## cubic CaYAl4 [#216]
r²SCAN results
energy above hull (E_hull): 17 meV/atom
energy of cohesion: 3.88 eV/atom
density of states at the Fermi level: 0.51 per eV per atom
bare linear specific-heat coefficient γb: 7.14 mJ/(mol K²)
theoretical density: 3.18 g/cm^3

## CuAuO2 [C2/m]
r²SCAN results
energy above hull (E_hull): 24 meV/atom
energy of cohesion: 3.71 eV/atom
density of states at the Fermi level: 0.47 per eV per atom
bare linear specific-heat coefficient γb: 4.40 mJ/(mol K²)
theoretical density: 9.57 g/cm^3
E_form (SOC): -0.471 eV/atom

## tetragonal Ba2Pt3Sn4Ge [#115]
r²SCAN results
energy above hull (E_hull): 40 meV/atom
energy of cohesion: 4.56 eV/atom
density of states at the Fermi level: 0.43 per eV per atom
bare linear specific-heat coefficient γb: 10.2 mJ/(mol K²)
theoretical density: 9.44 g/cm^3
E_form (SOC): -0.735 eV/atom

## tetragonal Hf2Co2Ir2GaAl [#115]
r²SCAN results
energy above hull (E_hull): 0.0 meV/atom
energy of cohesion: 6.14 eV/atom
density of states at the Fermi level: 0.27 per eV per atom
bare linear specific-heat coefficient γb: 5.20 mJ/(mol K²)
theoretical density: 13.37 g/cm^3
E_form (SOC): -0.783 eV/atom

## orthorhombic VCr [#74]
r²SCAN results
energy above hull (E_hull): 36 meV/atom
energy of cohesion: 4.04 eV/atom
density of states at the Fermi level: 0.91 per eV per atom
bare linear specific-heat coefficient γb: 4.28 mJ/(mol K²)
theoretical density: 6.79 g/cm^3

## Sr3In8Al3 [Immm]
r²SCAN results
energy above hull (E_hull): 82 meV/atom
energy of cohesion: 2.86 eV/atom
density of states at the Fermi level: 0.38 per eV per atom
bare linear specific-heat coefficient γb: 12.5 mJ/(mol K²)
theoretical density: 5.70 g/cm^3

## orthorhombic WMoNiB2 [#44]
r²SCAN results
energy above hull (E_hull): 0.0 meV/atom
energy of cohesion: 6.61 eV/atom
density of states at the Fermi level: 0.32 per eV per atom
bare linear specific-heat coefficient γb: 3.75 mJ/(mol K²)
theoretical density: 11.7 g/cm^3
E_form (SOC): -0.474 eV/atom

## monoclinic Sn6SbTe3Se2 [#12]
r2SCAN+rVV10 results
energy above hull (E_hull): 39 meV/atom
energy of cohesion: 3.31 eV/atom
density of states at the Fermi level: 0.34 per eV per atom
bare linear specific-heat coefficient γb: 9.5 mJ/(mol K²)
theoretical density: 6.49 g/cm^3
E_form (SOC): -0.255 eV/atom

## orthorhombic ZrPd6Zn5 [#65]
r²SCAN results
energy above hull (E_hull): 27 meV/atom
energy of cohesion: 3.74 eV/atom
density of states at the Fermi level: 0.28 per eV per atom
bare linear specific-heat coefficient γb: 7.8 mJ/(mol K²)
theoretical density: 9.95 g/cm^3

## orthorhombic Ca3GaSi3 [#44]
r²SCAN results
energy above hull (E_hull): 15 meV/atom
energy of cohesion: 3.86 eV/atom
density of states at the Fermi level: 0.37 per eV per atom
bare linear specific-heat coefficient γb: 6.16 mJ/(mol K²)
theoretical density: 2.84 g/cm^3

## BaSr2In2 [P4/mbm]
r²SCAN results
energy above hull (E_hull): 63 meV/atom
energy of cohesion: 2.51 eV/atom
density of states at the Fermi level: 0.73 per eV per atom
bare linear specific-heat coefficient γb: 8.60 mJ/(mol K²)
theoretical density: 4.50 g/cm^3

## hexagonal Zr6VSb2 [#189]
r²SCAN results
energy above hull (E_hull): 18 meV/atom
energy of cohesion: 5.37 eV/atom
density of states at the Fermi level: 0.76 per eV per atom
bare linear specific-heat coefficient γb: 16.20 mJ/(mol K²)
theoretical density: 7.06 g/cm^3
E_form (SOC): -0.495 eV/atom

## cubic Nb2Co6B [#225]
r²SCAN results
energy above hull (E_hull): 113 meV/atom
energy of cohesion: 5.37 eV/atom
density of states at the Fermi level: 0.47 per eV per atom
bare linear specific-heat coefficient γb: 9.90 mJ/(mol K²)
theoretical density: 9.07 g/cm^3

## SrCaAg2Bi2 [P-3m1]
r2SCAN+rVV10 results
energy above hull (E_hull): 15 meV/atom
energy of cohesion: 3.26 eV/atom
density of states at the Fermi level: 0.02 per eV per atom
bare linear specific-heat coefficient γb: 0.36 mJ/(mol K²)
theoretical density: 7.55 g/cm^3
E_form (SOC): -0.645 eV/atom

## orthorhombic LaIrIn2 [#63]
r²SCAN results
energy above hull (E_hull): 0.0 meV/atom
energy of cohesion: 4.66 eV/atom
density of states at the Fermi level: 0.46 per eV per atom
bare linear specific-heat coefficient γb: 4.32 mJ/(mol K²)
theoretical density: 9.96 g/cm^3
E_form (SOC): -0.694 eV/atom

## monoclinic CaFe5As3 [#11]
r²SCAN results
energy above hull (E_hull): 41 meV/atom
energy of cohesion: 4.10 eV/atom
density of states at the Fermi level: 0.40 per eV per atom
bare linear specific-heat coefficient γb: 8.37 mJ/(mol K²)
theoretical density: 6.62 g/cm^3